Computed values

| Crystal | Symmetry | Functional | Result | experimental value |
|---|---|---|---|---|
| Hf3Zr2C4N | R3m | MACE-MPA-0 (machine-learned potential) | bulk modulus 274 GPa | - |
| GaN | P42/mnm | Boltzmann equation in r2SCAN | share of the lattice thermal conductivity that is tunnelling between modes at 300 K by the Boltzmann equation in r2SCAN 0.11 %; ratio of the best direction's lattice thermal conductivity to the worst's at 300 K by the Boltzmann equation in r2SCAN 1.37; lattice thermal conductivity in its worst direction at 300 K by the Boltzmann equation in r2SCAN 134.07 W/(m K); mean width of the phonons, as a share of their frequency, at 300 K by the Boltzmann equation in r2SCAN 0.55 %; mean lattice thermal conductivity at 300 K by the Boltzmann equation in r2SCAN 150.41 W/(m K); mean lattice thermal conductivity in r2SCAN at 300 K in grains of 20 nm 13.9 W/(m K) | GaN (hexagonal, P63mc): thermal conductivity 210 W/(m K) |
| SnGeC2 | P-4m2 | evGW@r2SCAN | calculated band gap 1.76 eV | - |
| Rb2PbZn2S4 | C2/m | r2SCAN+rVV10 | energy above hull 25 meV/atom; cohesive energy 3.33 eV/atom; density 4.58 g/cm³; formation energy with spin-orbit coupling -1.028 eV/atom | - |